With r²SCAN+D3, we obtain for Hg₄BrCl (space group R3m, #160) a cell volume (hexagonal axes, 18 atoms) of 490.3 Å³. Calculations on Fe₅Zn (space group P4/mmm, #123) with DFT (PBEsol) yield a cell volume of 67.88 Å³ and a number of atoms in the cell of 6. Calculations on SnPb5S3Te3 (space group Cm) with DFT (PBEsol) yield a unit cell volume of 702.4 Å³ and a number of atoms in the cell of 24. With r²SCAN+rVV10, we obtain for TlYCdCl₆ (space group P3̄1c, #163) a unit cell volume (18 atoms) of 544.7 Å³. With r²SCAN+U, we obtain for Mn₃CrO₆ (space group C2/m, #12) a cell volume V of 879.2 Å³ and a number of formula units Z of 8. With DFT (r2SCAN), we obtain for sulfur (space group P3₁21, #152) (remark: doubtful: it relaxed to a cell whose proportions differ from the given one's by over 8%) a unit cell volume (3 atoms) of 81.26 Å³ and a volume per atom of 27.09 Å³. With r²SCAN+rVV10, we obtain for BaLaAuTeS₂ (space group Cmcm, #63) a unit-cell volume of 715.2 Å³, a number of atoms in the cell of 24 and a volume per atom of 29.80 Å³. Calculations on Mn3CoIr24 (space group R-3m) with DFT (r2SCAN) yield a unit cell volume (hexagonal axes, 84 atoms) of 1178 Å³ and a volume per atom of 14.02 Å³. Calculations on Cd₂SeS (space group P4̄m2, #115) with DFT (PBEsol) yield a unit cell volume of 106.1 Å³, a number of formula units Z of 1 and a volume per atom of 26.53 Å³. Calculations on GaAlTe₂ (space group Cm, #8) with r²SCAN+rVV10 yield a unit cell volume of 744.5 Å³ and a number of formula units Z of 6. Calculations on YPb₃ (space group Pm3̄m, #221) with DFT (PBEsol) yield a unit cell volume of 111.1 Å³ and a number of formula units Z of 1. Calculations on cesium gadolinium sulfate (space group R32, #155) with DFT (r2SCAN) yield a volume of the conventional unit cell (hexagonal axes) of 616.0 Å³ and a number of formula units Z of 3. With r²SCAN+SOC, we obtain for Hf2TeSe7 (space group Pm) a volume of the conventional unit cell (10 atoms) of 257.6 Å³ and a volume per atom of 25.76 Å³. With DFT (r2SCAN), we obtain for Ni3In (space group Pm-3m) a unit-cell volume of 50.60 Å³ and a number of formula units Z of 1. Calculations on HCdOF (space group Pmn21) with DFT (r2SCAN) yield a cell volume of 92.02 Å³ and a number of atoms in the cell of 8. Calculations on Mg₂PoSe (space group I4̄2d, #122) with r²SCAN+rVV10 yield a volume of the conventional unit cell (16 atoms) of 492.0 Å³.